Simulation summary

We ran r2SCAN meta-GGA on tetragonal Cs2CdSnO4 (space group I-4) and found that its unit cell volume (Z = 2) is 339.0 Å³.
When tetragonal Al3P2Sb (space group I-4m2) is calculated with PET-OMat-S (machine-learned potential), the unit cell volume is 284.0 Å³, the number of atoms in the cell is 12 and the volume per atom is 23.67 Å³.
We ran DFT (PBEsol) on monoclinic Mg2HgZnTe4 (space group Cm) and found that its unit cell volume (16 atoms) is 514.6 Å³.
When rhombohedral YFe3 (space group R-3m) is calculated with MS2, the unit cell volume (hexagonal axes, Z = 9) is 536.4 Å³.
We ran r2SCAN meta-GGA on rhombohedral MgInZrN3 (space group R3m) and found that its unit cell volume (hexagonal axes) is 246.1 Å³, its number of formula units Z is 3 and its volume per atom is 13.67 Å³.
We ran PET-OMAD-S (machine-learned potential) on monoclinic Sr2AgCuS4 (space group C2/m) and found that its unit cell volume (Z = 2) is 372.5 Å³.
When C4H5NO4Te (space group P-1) is calculated with rVV10, the unit cell volume is 327.4 Å³, the number of atoms in the cell is 30 and the volume per atom is 10.91 Å³.
When orthorhombic Nd2Ni3As4 (space group C222) is calculated with r2SCAN meta-GGA, the unit cell volume (18 atoms) is 322.6 Å³.
We ran rVV10 on Ti2NbMoSe8 (space group Cm) and found that its unit cell volume is 539.7 Å³ and its number of formula units Z is 2.
When rhombohedral zinc silicon nitride (space group R3m) is calculated with PET-OMat-S (machine-learned potential), the unit cell volume (hexagonal axes, Z = 3) is 129.1 Å³.
We ran vdW-DF3-opt1 on LaIrH6 (space group R-3m) and found that its unit cell volume (hexagonal axes) is 218.3 Å³, its number of formula units Z is 3 and its volume per atom is 9.097 Å³.
When Tl2Y2TiS6 (space group C2/m) is calculated with r²SCAN+rVV10, the unit cell volume is 562.5 Å³ and the number of formula units Z is 2.
When monoclinic Hg8Cd3PtTe8S4 (space group Cm) is calculated with r²SCAN+rVV10, the unit cell volume (Z = 2) is 1462 Å³ and the volume per atom is 30.46 Å³.
When MnVBi2 (space group P-3m1) is calculated with PET-OMat-S (machine-learned potential), the unit cell volume (4 atoms) is 92.60 Å³ and the volume per atom is 23.15 Å³.
When In3Al2AsSb4 (space group R3m) is calculated with SG4, the unit cell volume (hexagonal axes) is 928.1 Å³ and the number of formula units Z is 3.
When Ca12SiGe3O4 (space group Pmm2) is calculated with PBE+D3(BJ), the unit cell volume is 417.8 Å³, the number of formula units Z is 1 and the volume per atom is 20.89 Å³.
We ran r2SCAN meta-GGA on hexagonal MgCo6Si6 (space group P6/mmm) and found that its unit cell volume (Z = 1) is 151.1 Å³.
We ran r2SCAN meta-GGA on tetragonal Cs2ZnAlAs2I (space group I-4m2) and found that its unit cell volume is 442.4 Å³, its number of formula units Z is 2 and its volume per atom is 31.60 Å³.
When orthorhombic AgSn3 (space group Pmmm) is calculated with r2SCAN meta-GGA, the unit cell volume (4 atoms) is 99.28 Å³.
We ran HSE06 hybrid DFT on monoclinic Rb3Tl3Cl2Br4 (space group Cm) and found that its unit cell volume (Z = 2) is 929.3 Å³.
When tetragonal Sc2Cu2Zn (space group P4/mbm) is calculated with DFT (PBEsol), the unit cell volume is 164.5 Å³ and the number of atoms in the cell is 10.
When trigonal niobium subcarbide (space group P-3m1) is calculated with MACE-MPA-0 (machine-learned potential), the unit cell volume is 42.18 Å³, the number of formula units Z is 1 and the volume per atom is 14.06 Å³.
When SmCuPb (space group P63mc) is calculated with r2SCAN meta-GGA, the unit cell volume is 139.6 Å³ and the number of formula units Z is 2.
We ran r²SCAN+rVV10 on triclinic Sc2ZrSiP2S12 (space group P-1) and found that its unit cell volume (36 atoms) is 871.2 Å³ and its volume per atom is 24.20 Å³.
We ran DFT (PBEsol) on monoclinic MgCd2ZnHg2O6 (space group Cm) and found that its unit cell volume (24 atoms) is 360.4 Å³.
We ran r2SCAN meta-GGA on tetragonal ScPt2Sn (space group P4/mmm) and found that its unit cell volume is 71.18 Å³ and its number of formula units Z is 1.
When rhombohedral TiNbCN (space group R3m) is calculated with DFT (PBE), the unit cell volume (hexagonal axes, Z = 3) is 125.7 Å³.
We ran r2SCAN meta-GGA on hexagonal InHf4N3 (space group P-6m2) and found that its unit cell volume is 113.8 Å³, its number of atoms in the cell is 8 and its volume per atom is 14.22 Å³.
When tetragonal Pb2SnNb3O9 (space group P4/mmm) is calculated with DFT (PBEsol), the unit cell volume (Z = 1) is 196.6 Å³ and the volume per atom is 13.10 Å³.
When Ga5Al2PAs6 (space group R3m) is calculated with PET-OMAD-S+D3(BJ) (machine-learned potential), the unit cell volume (hexagonal axes) is 911.9 Å³, the number of formula units Z is 3 and the volume per atom is 21.71 Å³.
When BeHg2Se3 (space group Cmc21) is calculated with HSE06 hybrid DFT, the unit cell volume is 586.5 Å³ and the number of atoms in the cell is 24.
When triclinic MgV2O2F6 (space group P1) is calculated with r²SCAN+U, the unit cell volume is 160.7 Å³ and the number of atoms in the cell is 11.